| Compound | Space group | Theory | Remark | Result |
|---|---|---|---|---|
| K4IBrCl2F4 | Amm2 | hybrid DFT (HSE06) | - | volume of the conventional unit cell (24 atoms) 606.3 Å³ |
| CsLuSSe | R3m | DFT (r2SCAN) | - | volume of the conventional unit cell (hexagonal axes) 355.7 Å³; number of formula units Z 3 |
| FeNi4Pt4 | I4/mmm | EAM (force field) | - | volume of the conventional unit cell 223.2 Å³; number of formula units Z 2; volume per atom 12.40 Å³ |
| SrCu4Sn2 | I4/mcm | hybrid DFT (HSE06) | - | volume of the conventional unit cell 529.5 Å³; number of atoms in the cell 28; volume per atom 18.91 Å³ |
| Rb₃AgBr₂ | I4/mmm | MS0 | - | volume of the conventional unit cell 530.7 Å³; number of formula units Z 2 |
| Ni₂ZnSn₃Pb | Cm | DFT-PBEsol | - | volume of the conventional unit cell (28 atoms) 553.1 Å³; volume per atom 19.76 Å³ |
| Na₂PdS₂ | Immm | r2SCAN+rVV10 | - | volume of the conventional unit cell 193.4 Å³; number of atoms in the cell 10 |
| Zr₃Si₃N₈ | Pm | DFT-PBE | - | volume of the conventional unit cell 193.5 Å³; number of atoms in the cell 14 |
| Hf₂NiGeSi | C2/m | PET-OMat-S (machine-learned potential) | - | volume of the conventional unit cell 320.8 Å³; number of atoms in the cell 20 |
| PbSe | Cmcm | GFN1-xTB (tight binding) | doubtful: it relaxed to a cell whose proportions differ from the given one's by over 8% | volume of the conventional unit cell 208.0 Å³; number of atoms in the cell 8 |
| NaSr₂SiI | P4mm | DFT-PBEsol | - | volume of the conventional unit cell 209.9 Å³; number of atoms in the cell 5 |
| IrRhZnGa | F4̄3m | optB86b-vdW | - | volume of the conventional unit cell (16 atoms) 218.2 Å³; volume per atom 13.63 Å³ |
| FeSi-type OsSi | - | WC | - | volume of the conventional unit cell (Z = 4) 107.6 Å³ |
| TiRu₂IrAl₂ | Cmmm | hybrid DFT (HSE06) | - | volume of the conventional unit cell (12 atoms) 162.7 Å³ |
| MgMn₂O₃ | C2/m | rigid-ion Morse (force field) | doubtful | volume of the conventional unit cell 125.5 Å³; number of formula units Z 2 |
| NaCl-type InAs | - | DFT (r2SCAN) | - | volume of the conventional unit cell (Z = 4) 183.5 Å³; volume per atom 22.94 Å³ |